Calculated properties

Within HSE06+D3, InPS₄ (I4̄, No. 82) is found to have a magnetic moment per atom of 0.00 Bohr magnetons per atom.